CaIrSi3 (I4mm) by PBE → cell volume 176.0 Å³, number of atoms in the cell 10
MgCo2V2O8 (#12) by PBE+U → cell volume (Z = 2) 295.9 Å³
AgZr2Se4 (P2/m) by r²SCAN+rVV10 → cell volume (7 atoms) 164.8 Å³
ordered SnTiS1.5Te2.5 (#156) by rVV10 → cell volume (12 atoms) 331.4 Å³
Sr12Ge3SiO8 (P42/nmc) by r2SCAN → cell volume 1042 Å³, number of formula units Z 2
Cs2CuMnS4 (#82) by PBE → cell volume (16 atoms) 450.6 Å³
AlGeTe (#166) by r²SCAN+rVV10 → cell volume (hexagonal axes, Z = 6) 504.5 Å³, volume per atom 28.03 Å³
As2S2Te (#160) by r²SCAN+rVV10 → cell volume (hexagonal axes) 340.6 Å³, number of atoms in the cell 15, volume per atom 22.70 Å³
InGaAl4P2Sb4 (Cm) by PBEsol → cell volume (24 atoms) 640.2 Å³, volume per atom 26.67 Å³
Sr2SO5 (#5) by r2SCAN → cell volume 247.9 Å³, number of atoms in the cell 16
CsRbK2Ca4Sb4 (#107) by PBEsol → cell volume 944.0 Å³, number of formula units Z 2, volume per atom 39.34 Å³
HgCl2 (R-3m) by r²SCAN+D4 → cell volume (hexagonal axes, 9 atoms) 233.2 Å³, volume per atom 25.91 Å³
Mo2FeB2 (#127) by SevenNet-0 (machine-learned potential) → cell volume (10 atoms) 105.5 Å³
Ni9Zn7B4 (Pm) by r2SCAN → cell volume (Z = 1) 210.2 Å³
Ba2Pd4InSn3 (P-4m2) by r2SCAN → cell volume (10 atoms) 245.2 Å³, volume per atom 24.52 Å³
Na2CdSiS4 (#82) by r2SCAN → cell volume 385.8 Å³, number of atoms in the cell 16
FePd3 (#47) by PBEsol → cell volume (Z = 1) 55.81 Å³
LiMgInO3 (#44) by SevenNet-l3i5 (machine-learned potential) → cell volume 127.2 Å³, number of atoms in the cell 12
ordered InSe0.75S0.25 (#8) by PBE+D3(BJ) → cell volume (16 atoms) 457.1 Å³, volume per atom 28.57 Å³
HfGeTe (#129) by r2SCAN → cell volume 142.5 Å³, number of atoms in the cell 6
SrCaNi2Zn (#44) by AM05 → cell volume (Z = 2) 198.3 Å³
Ge3Si7 (R3m) by PBEsol → cell volume (hexagonal axes, 30 atoms) 623.5 Å³
TaRuP (Pnma) by r2SCAN → cell volume (12 atoms) 167.4 Å³
Ba6N2AsP (#225) by PET-OMAD-S+D3(BJ) (machine-learned potential) → cell volume (40 atoms) 1170 Å³, volume per atom 29.24 Å³